{"compound": "Mo5Ge3 (100)/Zr3GeO8 (001)", "method": "r2SCAN+rVV10", "remark": "this method failed a lab check: work of separation", "ideal work of separation [J/m^2]": 1.36}
{"compound": "YCuS2 (001)/Mg2V2O7 (001)", "method": "r2SCAN+rVV10", "ideal work of separation [J/m^2]": 0.372, "closest atomic contact across the interface [Å]": 1.99, "interfacial dipole [eV]": 0.279}
{"compound": "Ti5Si3 (0001)/TaNi2 (110)", "method": "r2SCAN+rVV10", "ideal work of separation [J/m^2]": 4.30, "closest atomic contact across the interface [Å]": 2.24, "work function of Ti5Si3 minus that of TaNi2 [eV]": -0.49}
{"compound": "F-43m BP(110) on F-43m BeTe(110)", "method": "r2SCAN+rVV10", "ideal work of separation [J/m^2]": 0.92, "closest atomic contact across the interface [Å]": 2.03, "interfacial dipole [eV]": 1.04}
{"compound": "HfN (100)/LiZnN (100)", "method": "r2SCAN+rVV10", "remark": "this method failed a lab check: work of separation", "ideal work of separation [J/m^2]": 2.52}
{"compound": "TiS2 (0001)/4H SiC (10-10)", "method": "r2SCAN+rVV10", "ideal work of separation [J/m^2]": 1.28, "closest atomic contact across the interface [Å]": 1.83, "interfacial dipole [eV]": 1.51}
{"compound": "LuIr2 (111)/Na2S (111)", "method": "r2SCAN+rVV10", "remark": "this method failed a lab check: work of separation", "ideal work of separation [J/m^2]": 1.11}
{"compound": "Ag3PS4 (100)/SnO2 (110)", "method": "r2SCAN+rVV10", "ideal work of separation [J/m^2]": 0.945, "closest atomic contact across the interface [Å]": 2.31, "interfacial dipole [eV]": -1.13}
{"compound": "Bi2GeO5 (100)/Mg2Si (111)", "method": "r2SCAN+rVV10", "ideal work of separation [J/m^2]": 1.34, "closest atomic contact across the interface [Å]": 1.96, "interfacial dipole [eV]": 0.561}
{"compound": "TbAs (100)/WC (10-10)", "method": "r2SCAN+rVV10", "ideal work of separation [J/m^2]": 2.06, "closest atomic contact across the interface [Å]": 2.04, "work function of TbAs minus that of WC [eV]": -1.50}
{"compound": "bilayer TaNi2Te2", "method": "r2SCAN+rVV10", "remark": "this method failed a lab check: work of separation", "W_sep [J/m^2]": 0.363}
{"compound": "Sb2TeSe2 (0001)/SnSe (100) [Pnma]", "method": "r2SCAN+rVV10", "ideal work of separation [J/m^2]": 0.34, "closest atomic contact across the interface [Å]": 3.49}
{"compound": "NiAl (110)/TeO3 (12-32)", "method": "r2SCAN+rVV10", "remark": "this method failed a lab check: work of separation", "ideal work of separation [J/m^2]": 4.91}
{"compound": "CoSi2 (111)/Ag (111)", "method": "r2SCAN+rVV10", "ideal work of separation [J/m^2]": 2.31, "closest atomic contact across the interface [Å]": 2.45, "work function of CoSi2 minus that of Ag [eV]": 0.67}
{"compound": "CaSe (100)/Na4OI2 (001)", "method": "r2SCAN+rVV10", "ideal work of separation [J/m^2]": 0.23, "closest atomic contact across the interface [Å]": 3.35, "interfacial dipole [eV]": 0.21}
{"compound": "RuAl2 (001)/Y2SiO5 (11-1)", "method": "r2SCAN+rVV10", "ideal work of separation [J/m^2]": 1.21, "closest atomic contact across the interface [Å]": 1.84, "interfacial dipole [eV]": 1.70}
{"compound": "I4/mmm Ca4As2O(001) on C2/m MgV2O6(001)", "method": "r2SCAN+rVV10", "ideal work of separation [J/m^2]": 1.15, "closest atomic contact across the interface [Å]": 2.18, "interfacial dipole [eV]": -0.80}
{"compound": "P63/mmc VP(10-10) on R-3 Mo3Te4(10-11)", "method": "r2SCAN+rVV10", "ideal work of separation [J/m^2]": 1.00, "closest atomic contact across the interface [Å]": 2.45, "work function of VP minus that of Mo3Te4 [eV]": -0.21}
{"compound": "Os (0001)/RuO2 (110) interface", "method": "r2SCAN+rVV10", "ideal work of separation [J/m^2]": 2.51, "work of adhesion (lesser of the work of separation and twice the metal surface energy) [J/m^2]": 2.51, "contact angle [deg]": 108, "interfacial spacing d [Å]": 1.57}
{"compound": "R-3m MgB9N(10-11) on I4/mmm BaO2(110)", "method": "r2SCAN+rVV10", "ideal work of separation [J/m^2]": 1.54, "closest atomic contact across the interface [Å]": 1.46, "interfacial dipole [eV]": 2.80}
{"compound": "CaGeN2 (110)/TeO2 (110)", "method": "r2SCAN+rVV10", "ideal work of separation [J/m^2]": 2.02, "closest atomic contact across the interface [Å]": 1.91, "interfacial dipole [eV]": 0.13}
{"compound": "Al4CO4 (110)/Ag2SO4 (001)", "method": "r2SCAN+rVV10", "ideal work of separation [J/m^2]": 1.40, "closest atomic contact across the interface [Å]": 1.86, "interfacial dipole [eV]": 0.00256}
{"compound": "Ti3Al (0001)/SnWO4 (010)", "method": "r2SCAN+rVV10", "remark": "this method failed a lab check: work of separation", "ideal work of separation [J/m^2]": 1.74}
{"compound": "Pnnm RuSb2(101) on Fm-3m NaH(100)", "method": "r2SCAN+rVV10", "ideal work of separation [J/m^2]": 0.86, "closest atomic contact across the interface [Å]": 1.69, "interfacial dipole [eV]": 2.59}
{"compound": "CuAl2 (211)/NbP (103)", "method": "r2SCAN+rVV10", "ideal work of separation [J/m^2]": 2.31, "closest atomic contact across the interface [Å]": 2.24, "work function of CuAl2 minus that of NbP [eV]": -0.73}
{"compound": "Si (110)/ScF3 (100)", "method": "r2SCAN+rVV10", "ideal work of separation [J/m^2]": 0.96, "closest atomic contact across the interface [Å]": 1.74, "interfacial dipole [eV]": -0.08}
{"compound": "PdSe (001)/MoSe2 (0001)", "method": "r2SCAN+rVV10", "ideal work of separation [J/m^2]": 0.511, "closest atomic contact across the interface [Å]": 2.49, "interfacial dipole [eV]": 0.577}
{"compound": "CuAl2 (101)/AgGaSe2 (101)", "method": "r2SCAN+rVV10", "remark": "this method failed a lab check: work of separation", "ideal work of separation [J/m^2]": 1.21}
{"compound": "monoclinic MoO2 (010)/SrN2O6 (111)", "method": "r2SCAN+rVV10", "remark": "this method failed a lab check: work of separation", "ideal work of separation [J/m^2]": 0.879}
{"compound": "P212121 Ag2GeO3(001) on Aea2 Si2CN4(100)", "method": "r2SCAN+rVV10", "ideal work of separation [J/m^2]": 1.82, "closest atomic contact across the interface [Å]": 1.62, "interfacial dipole [eV]": -1.21}
{"compound": "SrCaGe (001)/La2O2Te (101)", "method": "r2SCAN+rVV10", "ideal work of separation [J/m^2]": 0.76, "closest atomic contact across the interface [Å]": 2.47, "interfacial dipole [eV]": 1.31}
{"compound": "Zr2N2S (0001)/CrCl3 (0001)", "method": "r2SCAN+rVV10", "ideal work of separation [J/m^2]": 0.34, "closest atomic contact across the interface [Å]": 3.47, "interfacial dipole [eV]": 0.38}